Q: What does r2SCAN give for monoclinic CaAuZn11 [C2/m]?
A: The electrons per atom (filled shells, Au 5d) is 9.8, the band centre from the Fermi level (filled shells, Au 5d) is -5.49 eV, the electrons per atom (filled shells, Zn 3d) is 10 and the band centre from the Fermi level (filled shells, Zn 3d) is -7.72 eV.

Task: estimate the r2SCAN result for Sr2Ag3GaAl4 [P-4m2].
Answer: field gradient Vzz (Sr) 2.55 ×10²¹ V/m², field gradient's asymmetry (Sr) 0.51, quadrupole coupling size (Sr) 18.8 MHz, highest NQR line (Sr) 3.07 MHz, field gradient Vzz (Ga) -4.25 ×10²¹ V/m² and field gradient's asymmetry (Ga) 0.00

Q: What does HSE06 + spin-orbit coupling give for holes in tetragonal SrZnBi2 [I4/mmm]?
A: The Seebeck coefficient at 600 K (doping 1e+18 per cm³) is -32 μV/K, the Seebeck coefficient at 600 K (doping 1e+19 per cm³) is -30 μV/K, the Seebeck coefficient at 600 K (doping 1e+20 per cm³) is -11 μV/K and the Seebeck coefficient at 600 K (doping 1e+21 per cm³) is 47 μV/K.

Task: estimate the r2SCAN result for orthorhombic TbCoGa [Pnma].
Answer: electrons per atom (filled shells, Tb 5d) 2.3, band centre from the Fermi level (filled shells, Tb 5d) -2.21 eV, electrons per atom (filled shells, Co 3d) 7.9, band centre from the Fermi level (filled shells, Co 3d) -1.57 eV, electrons per atom (filled shells, Ga 4s) 1.2 and band centre from the Fermi level (filled shells, Ga 4s) -6.63 eV